First-principles data

BaSnPoO$_{6}$ (space group P312, no. 149); r2SCAN shifted to the HSE06 gap; direct absorption onset at α = 1 μm⁻¹: 3.58 eV; computed E$_{onset}$ − E$_{g}$: 0.46 eV; direct absorption onset at α = 10 μm⁻¹: 3.84 eV; α$_{direct}$ at λ = 589 nm: 0.00 per μm; ideal PCE at 0.5 μm absorber thickness (direct transitions only): 1.3 %
KLuMgSe$_{3}$ (space group Cmcm, no. 63); an estimate of Ce³⁺'s light (r2SCAN+U ΔSCF and a learned potential's force constants); estimated Ce³⁺ Stokes shift: 0.12 eV; estimated spectral width of each of the two luminescence bands of trivalent cerium at 300 K: 132 meV
K$_{7}$CaGd$_{2}$B$_{15}$O$_{30}$ (space group R32, no. 155); DFT-r2SCAN; valence-band effective DOS at 300 K: 4.3e+20 cm⁻³; VB1–VB2 splitting in the spin channel of the VBM: 0.01 eV; separation of the valence-band edges of the two spin channels: 0.11 eV
Pd2CuAl4 (space group R-3m); DFT (LDA) (remark: doubtful: it includes the strain energy of another functional's geometry); ΔE$_{f}$: -0.58 eV/atom
KPb$_{2}$Br$_{5}$ (space group I4/mcm, no. 140), holes in the valence band; HSE06 + spin-orbit coupling; (S²σ/τ)_max at T = 300 K: 18 ×10¹⁰ W/(m K² s); (S²σ/τ)_max at T = 600 K: 29 ×10¹⁰ W/(m K² s); (S²σ/τ)_max at T = 900 K: 32 ×10¹⁰ W/(m K² s)
Sr$_{4}$Al$_{5}$Cd (space group Amm2, no. 38); SevenNet-0 (machine-learned potential) (remark: doubtful: it relaxed to a cell whose proportions differ from the given one's by over 8%); G$_{VRH}$: 11.29 GPa; polycrystalline Young's modulus (Hill): 30.31 GPa; VRH Poisson's ratio: 0.342; polycrystalline longitudinal sound velocity: 3.846 km s⁻¹; aggregate shear-wave velocity V$_{S}$: 1.883 km s⁻¹; Debye temperature derived from elastic moduli: 200.1 K
amorphous GeTeSeS (atomic ratio Ge:Te:Se:S = 21:12:47:20); r2SCAN+rVV10 (remark: a learned potential made the glass; this method failed its lab check; its conductivities tend to be low); thermal conductivity at 600 K from Allen-Feldman theory: 0.131 W/(m K)
Sc$_{3}$Ru$_{2}$PdIn$_{3}$(10$\bar{1}$0) surface (space group P$\bar{6}$2m, no. 189), film thickness 13.2 Å; PBEsol+DMFT; max. long-lived d moment (PM state): 0.096 μB; maximum instantaneous local moment of a d shell: 1.465 μB; quasi-particle mass in units of the bare band mass: 1.049
BiInS3 (space group P21/m), In vacancy; r2SCAN+rVV10 with HSE06 band edges (remark: further charges may be stable); (3+/1+) transition level above the valence band: 0.36 eV; (3+/1+) transition level below the conduction band: 1.61 eV; (1+/3−) transition level above the valence band: 0.90 eV; (1+/3−) transition level below the conduction band: 1.06 eV
Mg5S4Se (space group C2/m); mTASK (remark: doubtful); hole effective mass m$_{h}$* harmonically averaged over directions: 0.677 m₀
Sr2CuZnGa2 (space group Ibam); DFT-r2SCAN; EFG V$_{zz}$ (Ga): 1.23 ×10²¹ V/m²; asymmetry parameter η of the Ga EFG tensor: 0.07; absolute value of the nuclear quadrupole coupling constant of gallium: 5.07 MHz; highest NQR transition frequency for Ga: 2.54 MHz
Mg2PtAu (space group P4/mmm); DFT-r2SCAN; partial DOS of Pt 5d states at E$_{F}$ per eV and Pt atom: 0.28; partial DOS of Au 5d states at E$_{F}$ per eV and Au atom: 0.051
CsMnTe2 (space group I-4m2); DFT-HSE06; ΔE$_{f}$: -0.73 eV/atom
6H-Ba$_{4}$Ta$_{2}$O$_{9}$ (space group P6$_{3}$/m, no. 176), Ti on the Ta site, at the chemical potential limit most favorable to the defect; r2SCAN with HSE06 band edges; formation energy ΔE$_{f}$ with the Fermi level at the center of the bandgap: 0.04 eV
GaAsP (P content 75%)/AlAsP (P content 87.5%) heterojunction (substrate: AlAs$_{0.125}$P$_{0.875}$(001)); HSE06 + spin-orbit coupling; barrier height for electrons going from GaAs$_{0.25}$P$_{0.75}$ to AlAs$_{0.125}$P$_{0.875}$: -0.593 eV; barrier height for holes going from GaAs$_{0.25}$P$_{0.75}$ to AlAs$_{0.125}$P$_{0.875}$: 0.674 eV; computed bandgap of GaAs$_{0.25}$P$_{0.75}$: 2.089 eV; computed bandgap of AlAs$_{0.125}$P$_{0.875}$: 2.169 eV
CaGe2O5 (space group Pbam), Ca vacancy; r2SCAN with HSE06 band edges; (3+/2+) triple donor level above the valence band: 1.21 eV; (3+/2+) triple donor level below the conduction band: 3.67 eV; (1−/2−) double acceptor level above the valence band: 2.07 eV; (1−/2−) double acceptor level below the conduction band: 2.80 eV
Mo (space group Im$\bar{3}$m, no. 229), H$_{i}$ migration, bcc; DFT-r2SCAN; migration barrier in all three dimensions: 0.18 eV
Nb$_{5}$Ru (space group C2/m, no. 12); SCAN+rVV10; computed band-gap energy: 0.00 eV
Sc$_{4}$PdPt$_{2}$Ag (space group R$\bar{3}$m, no. 166); DFT-r2SCAN; unscreened intraband plasma energy: 5.04 eV; lowest bare plasma energy over all polarisations: 4.82 eV; position of the lowest plasmon resonance: 11.46 eV; −ε′/ε″ (633 nm): 0.59; solar absorptance of an opaque sample: 39 %; luminous transmittance of a 10 nm thick film: 56 %
Zr$_{2}$Fe$_{3}$W (space group R$\bar{3}$m, no. 166); DFT-r2SCAN; near-Fermi-level density of states (DOS, window half-width ≈ 0.4 eV): 0.695 states/eV per atom; spin polarization P close to the Fermi level: 18.23 %; maximum site-projected spin moment: 2.465 μB
Ga5P3Se3 (space group Pmm2); DFT-r2SCAN; lowest optical phonon frequency at Γ (imaginary shown as negative): 48.85 cm⁻¹; mean κ$_{lat}$ (T = 300 K): 12.47 W/(m K); directionally averaged lattice thermal conductivity at 300 K without isotope scattering: 13.13 W/(m K)
Cd6Hg2Se5Te3 (space group P3m1); DFT-HSE06; electron effective mass m*: 0.07 m₀
Y3BiAs (space group Pnma); r2SCAN+rVV10; partial DOS of Y 4d states at E$_{F}$ per eV and Y atom: 0.95; partial DOS of Bi 6s states at E$_{F}$ per eV and Bi atom: 0.008; partial DOS of Bi 6p states at E$_{F}$ per eV and Bi atom: 0.048; partial DOS of As 4s states at E$_{F}$ per eV and As atom: 0.010; partial DOS of As 4p states at E$_{F}$ per eV and As atom: 0.060
V$_{12}$Sn$_{3}$Sb (space group Pmmm, no. 47); DFT-r2SCAN; ΔE$_{f}$: -0.16 eV/atom